Calculated properties

Q: What does r2SCAN give for AlAu4 (#124)?
A: The cell volume V (10 atoms) is 175.8 Å³ and the volume per atom is 17.58 Å³.

Task: estimate the LDA result for NiAs-type nickel(II) telluride.
Answer: cell volume V 70.12 Å³, number of formula units Z 2 and volume per atom 17.53 Å³

Task: estimate the PET-OMAD-S (machine-learned potential) result for ZrTaTi2Si4 (Cmmm).
Answer: conventional cell volume 246.3 Å³ and number of atoms in the cell 16

Task: estimate the PET-OMat-S (machine-learned potential) result for Sn2Ag3Co3 (#166).
Answer: unit cell volume (hexagonal axes) 391.1 Å³, number of formula units Z 3 and volume per atom 16.29 Å³

Task: estimate the r2SCAN result for NbTiZr2N (#123).
Answer: cell volume V (Z = 1) 84.50 Å³

Task: estimate the TM result for TaTiGe2As2 (#99).
Answer: volume of the unit cell 98.32 Å³ and number of formula units Z 1

Q: What does r2SCAN give for SnLa2CaO6 (#146)?
A: The unit cell volume (hexagonal axes, 30 atoms) is 436.0 Å³ and the volume per atom is 14.53 Å³.

Q: What does r²SCAN+rVV10 give for TiSi2O6 (#96)?
A: The volume of the unit cell is 545.8 Å³ and the number of formula units Z is 4.

Task: estimate the PET-OMAD-S+D3(BJ) (machine-learned potential) result for AlInCuLiS4 (#82).
Answer: unit cell volume (16 atoms) 308.4 Å³ and volume per atom 19.27 Å³

Q: What does PBE+D3(BJ) give for TiSiS2 (#25)?
A: The volume of the unit cell is 65.80 Å³ and the number of atoms in the cell is 4.

Task: estimate the LDA result for BeLiAs (#129).
Answer: conventional cell volume (Z = 2) 82.66 Å³

Task: estimate the MACE-MPA-0 (machine-learned potential) result for Co5PtCu6 (P-62m).
Answer: unit cell volume (12 atoms) 143.3 Å³

Q: What does r²SCAN+U+rVV10 give for V2NiS4 (#164)?
A: The cell volume (7 atoms) is 114.3 Å³.

Task: estimate the r2SCAN result for Cs2O3(ClO4) (Amm2).
Answer: volume of the unit cell 390.4 Å³ and number of formula units Z 2

Task: estimate the r2SCAN result for HfFeF6 (#2).
Answer: unit cell volume (8 atoms) 120.8 Å³ and volume per atom 15.10 Å³

Task: estimate the CHGNet 0.3.0 (machine-learned potential) result for ilmenite cobalt titanate.
Answer: cell volume (hexagonal axes, Z = 6) 317.8 Å³